1. RuPtAl2 (space group #123): r2SCAN second-order elastic constant C11 384 GPa, second-order elastic constant C12 139 GPa, second-order elastic constant C13 150 GPa, second-order elastic constant C33 344 GPa, second-order elastic constant C44 125 GPa, second-order elastic constant C66 149 GPa